Computed values

Q: What does DFT-HSE06 give for Ca₂Zr₇O₁₆ [No. 148]?
A: The high-frequency dielectric constant is 4.18, the refractive index is 2.05, the linear birefringence is 0.028, the below-bandgap Fresnel reflectance is 0.118 and the electronic polarizability is 38.1 Å³ per formula unit.

Q: What does PBEsol+D3(BJ) give for BeMg3Se4 [I-42m]?
A: The E_f is -1.0 eV per atom.

Task: estimate the r2SCAN+rVV10 result for P4/mmm TiAlN2(001) [rock salt (100)] on P-1 HfZrO4(110) [baddeleyite (110)] (remark: this method failed a lab check: work of separation).
Answer: interface separation energy 1.69 J m⁻²

Task: estimate the DFT-r2SCAN result for ZnWO4 [P2/c] (at 600 K).
Answer: median mean free path of heat-carrying phonons 4.1 nm, median v_g (heat carriers) 2.6 km/s and median lifetime of the phonons responsible for heat conduction 1.8 ps

Q: What does DFT-r2SCAN give for BaRhAuP [P4/nmm]?
A: The plasma frequency is 4.01 eV, the RMS Fermi velocity is 5.36 ×10⁵ m/s, the electrical resistivity times electron MFP is 19.2 ×10⁻¹⁶ Ω m², the lowest plasma frequency ω_p is 1.85 eV, the Drude plasma energy (maximum over directions) is 4.73 eV and the ρ_0λ along the best axis is 14.6 ×10⁻¹⁶ Ω m².

Task: estimate the DFT-PBEsol result for Sr₂PdPt [No. 160].
Answer: softest optical mode frequency at q = 0 (negative if unstable) 76.65 cm-1

Q: What does DFT-r2SCAN give for Ca₃PtZn₈ [No. 166]?
A: The N(E_F) including spin-orbit coupling is 0.41 per eV per atom and the E_coh (SOC) is 2.35 eV per atom.

Task: estimate the r2SCAN+rVV10 result for Li₂B₂Se₅ [No. 15].
Answer: density 4.34 g/cm^3, E_hull (compound itself excluded from the hull) -26 meV atom⁻¹ and cohesive energy (E_coh) 3.88 eV per atom

Task: estimate the DFT-r2SCAN result for Hf₃Co₂NiGa₃ [No. 189].
Answer: Hf-5d N(E_F) per eV per Hf atom 0.55, Co-3d N(E_F) per eV per Co atom 0.60, Ni-3d N(E_F) per eV per Ni atom 0.36, Ga-4s N(E_F) per eV per Ga atom 0.014 and Ga-4p N(E_F) per eV per Ga atom 0.34

Task: estimate the r2SCAN+rVV10 shifted to the HSE06 gap result for Na2PuBr2Cl4 [C2/m].
Answer: long-wavelength index of refraction 1.82, high-frequency dielectric constant 3.31, index of refraction at 589 nm 1.93, long-wavelength Δn 0.114, birefringence Δn at 589 nm 0.196 and direct absorption onset at α = 1 μm⁻¹ 2.20 eV

Q: What does DFT-r2SCAN give for Fe₂ZrGe [No. 225]?
A: The imaginary part of the dielectric constant due to interband transitions at 3 eV is 19 and the imaginary part of the dielectric constant due to interband transitions at 5 eV is 12.

Task: estimate the DFT-r2SCAN result for the (100) surface of V9Te8 [P1] (ending in 2 Te over V).
Answer: work function Φ 4.9 eV

Q: What does DFT-HSE06 give for Al on Mg's site in Mg5(BO3)3F [Pnma] (site 4c at 0.08 0.25 0.0)?
A: The ε(-/+) − E_v is 6.32 eV and the E_c − ε(-/+) is 0.95 eV.

Q: What does DFT-r2SCAN give for the (100) facet of CaCu₄Sn₂ [No. 140] (remark: on (100), C next to Ca and Cu, O to Ca and Sn)?
A: The energy barrier for CO₂ dissociation from the molecularly adsorbed state (r²SCAN) is 0.82 eV, the r²SCAN barrier height E_b for dissociative chemisorption of gaseous CO₂ is 0.159 eV and the transition-state (TS) energy for CO₂ splitting at the r2SCAN level is 0.16 eV.

Task: estimate the HSE06 with r2SCAN's spin-orbit shift result for a vertical InSe/HfSe₃ heterostructure of monolayers.
Answer: computed bandgap of the bottom layer 1.05 eV and computed bandgap of the top layer 2.39 eV

Task: estimate the DFT-r2SCAN result for BaSrZnN2 [I4mm].
Answer: per-atom electron population of the occupied Ba(5p) states 5.9, barycentre of the filled part of the Ba 5p band referenced to the valence band edge E_v -12.13 eV, per-atom electron population of the occupied Zn(3d) states 9.9, barycentre of the filled part of the Zn 3d band referenced to the valence band edge E_v -6.95 eV, per-atom electron population of the occupied N(2p) states 4.7 and barycentre of the filled part of the N 2p band referenced to the valence band edge E_v -1.57 eV